First-principles data

When CeCuOTe (space group P4/nmm) is calculated with MACE-MPA-0 (machine-learned potential), the conventional cell volume is 156.5 Å³ and the number of atoms in the cell is 8.
We ran r²SCAN+D3(BJ) on C₇H₄BrNS (space group P2₁) and found that its conventional cell volume is 350.3 Å³ and its number of formula units Z is 2.
We ran DFT (r2SCAN) on Sc₃BiSeS₅ (space group P2₁/m) and found that its conventional cell volume is 431.1 Å³ and its number of formula units Z is 2.
When InSH (space group Pm) is calculated with DFT (LDA), the conventional cell volume (Z = 2) is 123.8 Å³.
When Sc₂CrGa₃ (space group P6₃/mmc) is calculated with DFT (r2SCAN), the conventional cell volume (Z = 2) is 206.4 Å³.
We ran DFT (r2SCAN) on Sc₄NBrCl₄ (space group C2/m) and found that its conventional cell volume is 400.4 Å³, its number of atoms in the cell is 20 and its volume per atom is 20.02 Å³.
We ran HSE12 on Pt₃Mg₂In (space group P4/mmm) and found that its conventional cell volume (6 atoms) is 97.64 Å³ and its volume per atom is 16.27 Å³.
We ran r²SCAN+U on Fe4NbO8 (space group Cc) and found that its conventional cell volume is 591.2 Å³, its number of atoms in the cell is 52 and its volume per atom is 11.37 Å³.
When Tl₃PoF (space group Pm3̄m) is calculated with DFT (LDA), the conventional cell volume (Z = 1) is 135.7 Å³.
We ran DFT (PBEsol) on Ga₃As₂Sb (space group P3m1) and found that its conventional cell volume is 149.1 Å³, its number of atoms in the cell is 6 and its volume per atom is 24.85 Å³.
When La2MgRhO6 (space group P21/c) is calculated with DFT (r2SCAN), the conventional cell volume is 246.0 Å³ and the number of formula units Z is 2.
When Na₂Ga₂O₂SeS (space group Pm) is calculated with DFT (r2SCAN), the conventional cell volume is 152.9 Å³ and the number of atoms in the cell is 8.
We ran DFT (PBEsol) on GaAlP2 (space group R3m) and found that its conventional cell volume (hexagonal axes) is 246.7 Å³ and its number of formula units Z is 3.
When CaLaFe2O6 (space group Fm-3m) is calculated with DFT (PBE), the conventional cell volume is 445.9 Å³ and the number of atoms in the cell is 40.
We ran r²SCAN+rVV10 on KCaBr3 (space group R-3) and found that its conventional cell volume (hexagonal axes, 30 atoms) is 1055 Å³.
We ran PBE0 on silver tantalate (space group R3c) and found that its conventional cell volume (hexagonal axes, Z = 6) is 364.5 Å³ and its volume per atom is 12.15 Å³.